the interface of Al0.3125Ga0.6875As0.9375Sb0.0625 with AlAs on a (001) In0.375Ga0.625As substrate was studied in HSE06+SOC, where its electron barrier from the first layer into the second equals 0.0363 eV, its hole barrier from the first layer into the second equals 0.482 eV, its calculated first layer's gap equals 1.23 eV and its calculated second layer's gap equals 1.75 eV.

the interface of AlAsSb (Sb content 6.25%) with GaAs on a (001) AlAs0.9375Sb0.0625 substrate was studied in HSE06+SOC, where its electron barrier from the first layer into the second equals -0.180 eV, its hole barrier from the first layer into the second equals -0.483 eV, its calculated first layer's gap equals 1.86 eV and its calculated second layer's gap equals 1.19 eV.

In0.8125Ga0.1875As0.1875P0.8125/In0.875Al0.125As0.8125P0.1875 on InP(001) was studied in HSE06+SOC, where its electron barrier from the first layer into the second equals -0.147 eV, its hole barrier from the first layer into the second equals -0.269 eV, its calculated first layer's gap equals 1.19 eV and its calculated second layer's gap equals 0.778 eV.

the interface of InAlP (In content 37.5%) with AlAsP (P content 37.5%) on a (001) GaAs substrate was studied in HSE06+SOC, where its electron barrier from the first layer into the second equals -0.081 eV, its hole barrier from the first layer into the second equals -0.126 eV, its calculated first layer's gap equals 2.141 eV and its calculated second layer's gap equals 1.935 eV.